{"compound": "barium zirconium oxide (BaZrO₃)", "space_group": "P6₃/mmc", "method": "r2SCAN", "total magnetic moment [μB per formula unit]": 0.00}
{"compound": "Be31FeO32", "space_group": "Fmm2", "method": "r2SCAN0", "remark": "the magnetic order is undecided", "magnetic moment [μB/formula unit]": 4.00}
{"compound": "CuPt₂ScO₆", "space_group": "P-1", "method": "r2SCAN", "remark": "the magnetic order is undecided", "total spin moment per formula unit [μB]": 1.0}
{"compound": "Ba4GaAl5WO16", "space_group": "I-4m2", "method": "r2SCAN", "total spin moment per formula unit [μB]": 0.00}
{"compound": "HfPt₂", "space_group": "Cmcm", "method": "r2SCAN+rVV10", "net moment [μB/formula unit]": 0.00}
{"compound": "NbCrC2", "space_group": "P4/mmm", "method": "r2SCAN+rVV10", "remark": "another spin order may be lower", "total magnetic moment [μB per formula unit]": 2.49}
{"compound": "LiGdOS", "space_group": "P4/nmm", "method": "r2SCAN", "magnetic moment per formula unit [μB]": 0.00}
{"compound": "ErV₂Ga₄", "space_group": "I4/mmm", "method": "SCAN+rVV10", "remark": "other calculations of this phase find no net moment", "total magnetic moment [μB per formula unit]": 2.99}